Computed values

Within r²SCAN, one indium and one tantalum atom with their lattice sites swapped in TaPd9In2 (space group P4/mmm, no. 123) (charge: 0) is found to have a ΔE for site exchange of a nearby atom pair of 0.28 eV.
Within r²SCAN, one lithium and one thallium atom with their lattice sites swapped in Li5Tl2 (space group R-3m, no. 166) (charge: 0) is found to have a ΔE for site exchange of a nearby atom pair of 0.51 eV.
Within r2SCAN+rVV10, one copper and one germanium atom with their lattice sites swapped in orthorhombic CuGeO3 (charge: 0) is found to have a ΔE for site exchange of a nearby atom pair of 2.17 eV.